First-principles data

| Compound | Symmetry | System | Theory | Remark | Result |
|---|---|---|---|---|---|
| cubic Al1 In3 P4 | P-43m, #215 | - | r²SCAN | signs depend on the cell's orientation | electronic EO coefficient r41^el -2.31 pm/V |
| CuGeS3 | P21/m | at 300 K | r²SCAN+rVV10 | - | median v_g (heat carriers, lowest-κ direction) 1.4 km/s; κ-weighted median phonon lifetime for transport along the least conductive direction 25 ps |